At the HSE06, intrinsic part, bands filled at 300 K level, SrSn₂Bi₂ [R3̄m, rhombohedral] shows a HSE06 SHC of 168 ħ/e S/cm and a σSH (HSE06, spin ∥ spin current) of 96 ħ/e S/cm.